First-principles data

1. UNCl (#129): DFT-PBEsol unit cell volume (Z = 2) 101.2 Å³
2. PbZn5SeTe5 (#156): MACE-MPA-0 (machine-learned potential) unit-cell volume 375.0 Å³, number of formula units Z 1
3. KLiNb2O6 (#146): r2SCAN+rVV10 volume of the conventional unit cell (hexagonal axes) 369.0 Å³, number of formula units Z 3, volume per atom 12.30 Å³
4. InAsO3 (#160): DFT-r2SCAN conventional cell volume (hexagonal axes, Z = 3) 233.7 Å³